Computed values

Formula & Symmetry & Method & Total magnetic moment [μB per formula unit] \\
\hline
Li$_4$Ba$_6$Sr$_6$Ag$_2$Sc$_6$Hf$_3$O$_{24}$Te$_6$ & F222 & r2SCAN meta-GGA & 0.00 \\